* SrRh3BAs in No. 63: r2SCAN meta-GGA CIE 1976 lightness 76, CIE a* -2, b* 6, chroma (C*ab) 7
* YAuZnIn in No. 216: r2SCAN meta-GGA CIE 1976 lightness 84, CIE a* 2, b* 4, chroma (C*ab) 4
* HfZr3Bi2As2 in No. 156: r2SCAN meta-GGA CIE 1976 lightness 73, CIE a* 3, b* -4, chroma (C*ab) 5
* Y6BiSb2Te3 in No. 12: r2SCAN+rVV10 CIE 1976 lightness 62, CIE a* -3, b* -5, chroma (C*ab) 6